YPt₂CdBi₂ in I4̄2d, No. 122 was studied in r²SCAN+rVV10, where its net magnetic moment μ equals 0.00 μ_B/atom.